We ran r2SCAN+rVV10 on NiRb<sub>2</sub>Te<sub>2</sub> (C2/m) and found that its volume of the unit cell (Z = 2) is 327.9 Å³ and its volume per atom is 32.79 Å³. We ran HSE on Ta4Mo3Ir (Pmmm) and found that its volume of the unit cell (Z = 1) is 131.0 Å³.